DFT-r2SCAN gives Sr8Pt2In (C2/m) a calculated electronic band gap of 0.00 eV. PBEsol+SOC gives Mg4IrCu (I422) an energy of the highest-frequency phonon mode of 41 meV. r2SCAN+rVV10 shifted to the HSE06 gap predicts that Ac3SbN2 (Cmcm) has a calculated absorption onset energy minus bandgap of 0.16 eV, a direct optical absorption onset E_onset at 10 μm⁻¹ of 2.09 eV, a direct-transition absorption coefficient α(589 nm) of 11 per μm and a theoretical maximum power conversion efficiency of a 0.5 μm thick solar cell from direct absorption of 26.2 %. DFT-r2SCAN predicts that RaHg2F8 (I422) has an avg. Bader charge (Ra) of 1.81 e, an avg. Bader charge (Hg) of 1.61 e and an avg. Bader charge (F) of -0.63 e. DFT-r2SCAN gives Rb2Zn3O4 (C2/c) a one-dimensional rms displacement of Rb atoms at 298 K of 0.118 Å, a one-dimensional rms displacement of Zn atoms at 298 K of 0.090 Å and a one-dimensional rms displacement of O atoms at 298 K of 0.097 Å. r2SCAN+SOC predicts that n-type carriers in PrSF (No. 129) has a thermoelectric power at 300 K and a carrier density of 1e+18 cm⁻³ of -390 μV/K, a thermoelectric power at 300 K and a carrier density of 1e+19 cm⁻³ of -200 μV/K and a thermoelectric power at 300 K and a carrier density of 1e+20 cm⁻³ of -62 μV/K. r2SCAN+rVV10 shifted to the HSE06 gap gives PuO2(SeO3) (P21/m) a static refractive index n(0) of 1.99, a high-frequency relative permittivity of 3.98, an index of refraction n for 589 nm light of 2.06, an optical anisotropy Δn in the long-wavelength limit of 0.055, a birefringence value (Δn) at λ = 589 nm of 0.056 and an Abbe number of 19. DFT-r2SCAN gives AuPtLa2 (No. 38) a N(E_F) including spin-orbit coupling of 0.78 per eV per atom.